When TiAl2 in Cmcm is calculated with LAK, the unit cell volume is 194.6 Å³ and the number of formula units Z is 4.

When SrCu2O3 in P2/m is calculated with LDA, the unit cell volume is 75.84 Å³, the number of formula units Z is 1 and the volume per atom is 12.64 Å³.

We ran r2SCAN on HfTaW₆Mo in P-3m1 and found that its unit cell volume is 296.3 Å³ and its number of formula units Z is 2.

When YMn₂GeSi in I4mm is calculated with PBEsol, the unit cell volume (10 atoms) is 155.8 Å³.

When Co2Si in Fm-3m is calculated with TM, the unit cell volume (12 atoms) is 141.8 Å³.

We ran HSE03 on Pb₃GeSn₂ in P3m1 and found that its unit cell volume is 219.0 Å³ and its number of formula units Z is 1.

When TaNb₃N₄O₄ in Cm is calculated with LDA, the unit cell volume is 316.7 Å³, the number of formula units Z is 2 and the volume per atom is 13.20 Å³.

We ran PBEsol on Sr2RhGa6 in P-3m1 and found that its unit cell volume (9 atoms) is 179.7 Å³.

When SnSiO4 in Cmmm is calculated with rev-vdW-DF2, the unit cell volume is 123.1 Å³ and the number of atoms in the cell is 12.

We ran r2SCAN on Pd₃Se in Cmcm and found that its unit cell volume is 266.5 Å³ and its number of atoms in the cell is 16.

We ran PBE on IrAuZn₂Ge₂ in R3m and found that its unit cell volume (hexagonal axes) is 335.7 Å³, its number of atoms in the cell is 18 and its volume per atom is 18.65 Å³.

We ran r2SCAN+D3(BJ) on VS₂ in R3m and found that its unit cell volume (hexagonal axes) is 156.3 Å³ and its number of atoms in the cell is 9.

We ran r2SCAN on Hf₂TiIr₃Bi₂Sb in I-4m2 and found that its unit cell volume (18 atoms) is 379.6 Å³.

We ran PBEsol on KBiO2 in R-3m and found that its unit cell volume (hexagonal axes, Z = 3) is 206.3 Å³.

We ran r2SCAN on full-Heusler Co₂MnGe and found that its unit cell volume (Z = 4) is 183.7 Å³ and its volume per atom is 11.48 Å³.

When Cu₆AuO₈ in P2/m is calculated with r2SCAN, the unit cell volume (Z = 1) is 174.3 Å³.

When Sr10Ni5O19 in Immm is calculated with r2SCAN+U, the unit cell volume is 896.2 Å³ and the number of formula units Z is 2.

When Pb4V2O4(Se2O5)(SeO3)4 in Fdd2 is calculated with BEEF-vdW, the unit cell volume (Z = 8) is 4433 Å³ and the volume per atom is 16.79 Å³.

When Lu₂NbO₅(OH) in Cc is calculated with r2SCAN, the unit cell volume (40 atoms) is 480.4 Å³ and the volume per atom is 12.01 Å³.

When InTe in P63/mmc is calculated with PBE+D3(BJ), the unit cell volume is 283.4 Å³ and the number of formula units Z is 4.

We ran HSE06 on ordered Ba₂.₅Ca₀.₅Mo₂O₉ in C2 and found that its unit cell volume is 823.8 Å³, its number of atoms in the cell is 56 and its volume per atom is 14.71 Å³.

When ordered Ta₀.₂₅Nb₀.₇₅Pt₂ in Immm is calculated with SevenNet-l3i5 (machine-learned potential), the unit cell volume (24 atoms) is 398.5 Å³.

We ran r2SCAN on ZnSnS2 in Pnma and found that its unit cell volume (16 atoms) is 366.4 Å³ and its volume per atom is 22.90 Å³.

When K₂NaMoF₆ in Fm-3m is calculated with r2SCAN, the unit cell volume is 610.4 Å³ and the number of formula units Z is 4.